Simulation summary

[HSE06] In2AlNAs2 [P3m1]: DOS within ~0.2 eV of E_F = 0.059 states/eV per atom
[r2SCAN+rVV10] Fr6I2Br3 [C2/m]: theoretical band gap with SOC = 0.00 eV